Calculated properties

NaSrYH₆ in P3, No. 143 | r²SCAN | in-plane (ab) hole effective mass: 2.3 m_0 | m_h* along c: 1.5 m_0